Calculated properties

| Compound | Symmetry | Method | Result |
|---|---|---|---|
| TaNb$_6$Ir | Pm$\bar{3}$, No. 200 | DFT (r2SCAN) | ε″ (interband, 3 eV) 18; ε″ (interband, 5 eV) 13 |
| Au$_2$Zn$_2$Al | Pmmn, No. 59 | DFT (r2SCAN) | ε″ (interband, 0.5 eV) 72; ε″ (interband, 0.75 eV) 50; ε″ (interband, 1 eV) 40; ε″ (interband, 1.25 eV) 22; ε″ (interband, 1.5 eV) 13; ε″ (interband, 2 eV) 8.6 |
| IrPtGa$_2$ | P4/mmm, No. 123 | DFT (r2SCAN) | ε″ (interband, 0.5 eV) 29; ε″ (interband, 0.75 eV) 23; ε″ (interband, 1 eV) 18; ε″ (interband, 1.25 eV) 19; ε″ (interband, 1.5 eV) 18; ε″ (interband, 2 eV) 14 |
| Zr$_6$RhGa$_2$ | P$\bar{6}$2m, No. 189 | DFT (r2SCAN) | ε″ (interband, 3 eV) 14; ε″ (interband, 5 eV) 10 |
| Pd$_3$Pt$_2$Au$_3$ | Immm, No. 71 | DFT (r2SCAN) | ε″ (interband, 3 eV) 10; ε″ (interband, 5 eV) 5.0 |
| La$_2$MnCuN | P4/mmm, No. 123 | DFT (r2SCAN) | ε″ (interband, 0.5 eV) 28; ε″ (interband, 0.75 eV) 37; ε″ (interband, 1 eV) 33; ε″ (interband, 1.25 eV) 17; ε″ (interband, 1.5 eV) 14; ε″ (interband, 2 eV) 14 |
| Sr$_2$ScPt$_4$Al$_3$ | P$\bar{4}$m2, No. 115 | DFT (r2SCAN) | ε″ (interband, 3 eV) 7.9; ε″ (interband, 5 eV) 5.2 |
| MgCoNi | Imma, No. 74 | DFT (r2SCAN) | ε″ (interband, 0.5 eV) 63; ε″ (interband, 0.75 eV) 54; ε″ (interband, 1 eV) 37; ε″ (interband, 1.25 eV) 30; ε″ (interband, 1.5 eV) 26; ε″ (interband, 2 eV) 18 |
| YSc$_3$Ni$_2$ | Pmc2$_1$, No. 26 | DFT (r2SCAN) | ε″ (interband, 0.5 eV) 58; ε″ (interband, 0.75 eV) 38; ε″ (interband, 1 eV) 27; ε″ (interband, 1.25 eV) 24; ε″ (interband, 1.5 eV) 22; ε″ (interband, 2 eV) 17 |
| Hf$_2$TaC$_2$ | C2/c, No. 15 | DFT (r2SCAN) | ε″ (interband, 3 eV) 12; ε″ (interband, 5 eV) 9.3 |
| LaNiPdSb$_2$ | P4/nmm, No. 129 | DFT (r2SCAN) | ε″ (interband, 0.5 eV) 62; ε″ (interband, 0.75 eV) 48; ε″ (interband, 1 eV) 29; ε″ (interband, 1.25 eV) 15; ε″ (interband, 1.5 eV) 16; ε″ (interband, 2 eV) 16 |
| LaIrGa5 | P4/mmm | DFT (r2SCAN) | ε″ (interband, 3 eV) 15; ε″ (interband, 5 eV) 8.7 |
| MgNi$_4$Sb | F$\bar{4}$3m, No. 216 | DFT (r2SCAN) | ε″ (interband, 3 eV) 12; ε″ (interband, 5 eV) 9.2 |
| Ti4AsN3 | P63/mmc | DFT (r2SCAN) | ε″ (interband, 3 eV) 7.2; ε″ (interband, 5 eV) 8.7 |
| CrMnP | P$\bar{6}$2m, No. 189 | DFT (r2SCAN) | ε″ (interband, 0.5 eV) 25; ε″ (interband, 0.75 eV) 31; ε″ (interband, 1 eV) 25; ε″ (interband, 1.25 eV) 26; ε″ (interband, 1.5 eV) 26; ε″ (interband, 2 eV) 19 |
| BaSrCuTe3 | Cmcm | r2SCAN+rVV10 | ε″ (interband, 0.5 eV) 18; ε″ (interband, 0.75 eV) 16; ε″ (interband, 1 eV) 9.6; ε″ (interband, 1.25 eV) 2.6; ε″ (interband, 1.5 eV) 1.3; ε″ (interband, 2 eV) 0.51 |
| Mg$_2$HfPd$_9$ | P4/mmm, No. 123 | DFT (r2SCAN) | ε″ (interband, 3 eV) 11; ε″ (interband, 5 eV) 6.7 |
| Ba$_2$AuZn$_4$Ga$_3$ | P$\bar{4}$m2, No. 115 | DFT (r2SCAN) | ε″ (interband, 3 eV) 10; ε″ (interband, 5 eV) 5.8 |
| La3In7 | Cmmm | DFT (r2SCAN) | ε″ (interband, 3 eV) 8.5; ε″ (interband, 5 eV) 7.6 |
| LaPt2Ga3 | Cmcm | DFT (r2SCAN) | ε″ (interband, 3 eV) 11; ε″ (interband, 5 eV) 9.7 |
| La$_5$Co$_2$Zn$_2$ | Cmce, No. 64 | DFT (r2SCAN) | ε″ (interband, 3 eV) 12; ε″ (interband, 5 eV) 5.6 |
| HfTiAs | P4/nmm | DFT (r2SCAN) | ε″ (interband, 3 eV) 14; ε″ (interband, 5 eV) 8.8 |
| CaLaRh | P3m1, No. 156 | r2SCAN+rVV10 | ε″ (interband, 3 eV) 8.4; ε″ (interband, 5 eV) 3.8 |
| ScCo$_2$B$_2$ | I4/mmm, No. 139 | DFT (r2SCAN) | ε″ (interband, 3 eV) 9.4; ε″ (interband, 5 eV) 7.4 |
| La2Ni2In | P4/mbm | DFT (r2SCAN) | ε″ (interband, 3 eV) 12; ε″ (interband, 5 eV) 7.1 |
| Sr$_2$PbGe$_2$ | Cmmm, No. 65 | DFT (r2SCAN) | ε″ (interband, 3 eV) 12; ε″ (interband, 5 eV) 5.8 |
| Mg6ZnCrO8 | P4/mmm | r2SCAN+U | ε″ (interband, 0.5 eV) 4.0; ε″ (interband, 0.75 eV) 2.4; ε″ (interband, 1 eV) 1.2; ε″ (interband, 1.25 eV) 0.52; ε″ (interband, 1.5 eV) 0.15; ε″ (interband, 2 eV) 0.21 |
| WCo$_3$ | P$\bar{6}$m2, No. 187 | DFT (r2SCAN) | ε″ (interband, 0.5 eV) 76; ε″ (interband, 0.75 eV) 65; ε″ (interband, 1 eV) 63; ε″ (interband, 1.25 eV) 65; ε″ (interband, 1.5 eV) 51; ε″ (interband, 2 eV) 36 |
| MnGe | P6/mmm | DFT (r2SCAN) | ε″ (interband, 0.5 eV) 24; ε″ (interband, 0.75 eV) 18; ε″ (interband, 1 eV) 17; ε″ (interband, 1.25 eV) 20; ε″ (interband, 1.5 eV) 20; ε″ (interband, 2 eV) 22 |
| La$_4$Zn$_3$Sb$_8$ | I$\bar{4}$2m, No. 121 | r2SCAN+rVV10 | ε″ (interband, 0.5 eV) 18; ε″ (interband, 0.75 eV) 12; ε″ (interband, 1 eV) 12; ε″ (interband, 1.25 eV) 11; ε″ (interband, 1.5 eV) 11; ε″ (interband, 2 eV) 12 |
| TiCrB4 | P6/mmm | DFT (r2SCAN) | ε″ (interband, 0.5 eV) 60; ε″ (interband, 0.75 eV) 45; ε″ (interband, 1 eV) 36; ε″ (interband, 1.25 eV) 28; ε″ (interband, 1.5 eV) 24; ε″ (interband, 2 eV) 21 |
| Ti2CoIr2AuAl2 | P-4m2 | DFT (r2SCAN) | ε″ (interband, 0.5 eV) 32; ε″ (interband, 0.75 eV) 22; ε″ (interband, 1 eV) 15; ε″ (interband, 1.25 eV) 21; ε″ (interband, 1.5 eV) 22; ε″ (interband, 2 eV) 16 |